2D heterostructure WTe₂/PtTe₂; HSE06 with r2SCAN's spin-orbit shift; calculated band gap Eg of PtTe₂: 0.646 eV; calculated band gap Eg of WTe₂: 1.14 eV